{"compound": "hexagonal intermetallic Mg3Pt3Au2Be", "space_group": "P-62m", "method": "DFT-r2SCAN", "unit cell volume [Å³]": 138.1, "number of formula units Z": 1, "volume per atom [Å³]": 15.34}
{"compound": "rock-salt zirconium(IV) carbide", "method": "DFT-r2SCAN", "cell volume (8 atoms) [Å³]": 104.6, "volume per atom [Å³]": 13.07}
{"compound": "In6GaP3As4", "space_group": "R3m", "method": "DFT-PBEsol", "unit cell volume (hexagonal axes) [Å³]": 1099, "number of formula units Z": 3}
{"compound": "rhombohedral aluminum gallium fluoride AlGaF6", "space_group": "R-3", "method": "revTPSS", "volume of the conventional unit cell (hexagonal axes) [Å³]": 271.8, "number of atoms in the cell": 24}
{"compound": "Ca2Pt2Zn15", "space_group": "R-3m", "method": "DFT-r2SCAN", "cell volume V (hexagonal axes) [Å³]": 900.6, "number of formula units Z": 3}
{"compound": "monoclinic Ga3Nb12O36Sb", "space_group": "Cm", "method": "r2SCANh", "unit cell volume [Å³]": 1291, "number of formula units Z": 2}
{"compound": "cubic RbClO4", "space_group": "F-43m", "method": "DFT-r2SCAN", "unit cell volume (Z = 4) [Å³]": 441.1}
{"compound": "C12H20CoN2O12", "space_group": "P-1", "method": "r2SCAN+U+rVV10", "unit cell volume (Z = 1) [Å³]": 404.7, "volume per atom [Å³]": 8.610}
{"compound": "α-molybdic anhydride", "method": "HSE06+D3", "conventional cell volume (16 atoms) [Å³]": 201.1}
{"compound": "Ru3Al2Si", "space_group": "Cmmm", "method": "MACE-MPA-0 (machine-learned potential)", "volume of the unit cell [Å³]": 158.9, "number of formula units Z": 2}
{"compound": "2H-strontium nickelate", "method": "PET-MAD-S 1.6 (machine-learned potential)", "unit-cell volume [Å³]": 119.1, "number of atoms in the cell": 10, "volume per atom [Å³]": 11.91}
{"compound": "hexagonal intermetallic TiZnGa", "space_group": "P63/mmc", "method": "PET-MAD-S 1.6 (machine-learned potential)", "cell volume V [Å³]": 91.01, "number of atoms in the cell": 6}
{"compound": "monoclinic CaF12Mg7O2", "space_group": "Pm", "method": "SevenNet-0 (machine-learned potential)", "unit cell volume [Å³]": 250.9, "number of atoms in the cell": 22}
{"compound": "chalcopyrite silver thioaluminate", "method": "HSE06+D3", "volume of the conventional unit cell [Å³]": 328.3, "number of formula units Z": 4}
{"compound": "rhombohedral titanium silver sulfide Ti3AgS6", "space_group": "R-3", "method": "r2SCAN+D3(BJ)-ATM", "volume of the unit cell (hexagonal axes) [Å³]": 574.3, "number of atoms in the cell": 30, "volume per atom [Å³]": 19.14}
{"compound": "monoclinic C2CaMgN4", "space_group": "C2/m", "method": "PET-OMAD-S (machine-learned potential)", "unit cell volume [Å³]": 199.7, "number of atoms in the cell": 16}